Simulation summary

Calculations on rock-salt ScAs [Fm3̄m] with PET-OMat-S (machine-learned potential) yield a unit cell volume (Z = 4) of 165.6 Å³.
With r²SCAN, we obtain for Sc₂Mn₃ [Cmce] a unit cell volume (20 atoms) of 366.4 Å³.
Calculations on CsTmZnTe₃ [Cmcm] with HSEsol yield a cell volume V (Z = 4) of 833.3 Å³.
Calculations on CeCuAl [P6̄2m] with r²SCAN yield a unit-cell volume of 181.3 Å³ and a number of formula units Z of 3.
Calculations on B20 CoSi [P2₁3] with SevenNet-0 (machine-learned potential) yield a cell volume of 87.16 Å³, a number of atoms in the cell of 8 and a volume per atom of 10.90 Å³.
Calculations on BaSr₃Ca₄Sb₄ [Amm2] with PET-OMat-S (machine-learned potential) yield a volume of the conventional unit cell of 860.9 Å³, a number of atoms in the cell of 24 and a volume per atom of 35.87 Å³.
With r²SCAN, we obtain for RbKBaSrBr₆ [R3] a cell volume (hexagonal axes, 30 atoms) of 1256 Å³.
With HSE, we obtain for Ti₃RhNi₂ [P4/mmm] a conventional cell volume of 83.15 Å³, a number of formula units Z of 1 and a volume per atom of 13.86 Å³.
With PET-MAD-S 1.6 (machine-learned potential), we obtain for Cd6SeTe5 [Cmmm] a unit cell volume of 657.8 Å³, a number of atoms in the cell of 24 and a volume per atom of 27.41 Å³.
Calculations on Hg4S2SeTe [Cm] with MACE-MPA-0 (machine-learned potential) yield a unit-cell volume of 488.9 Å³ and a number of formula units Z of 2.
With SCAN+rVV10, we obtain for InGa₃Sb₂As₂ [P3m1] a unit cell volume of 214.8 Å³, a number of atoms in the cell of 8 and a volume per atom of 26.85 Å³.
Calculations on SnZrGe₂Si₂N₈ [Pm] with PET-OMAD-S (machine-learned potential) yield a conventional cell volume (Z = 1) of 183.0 Å³.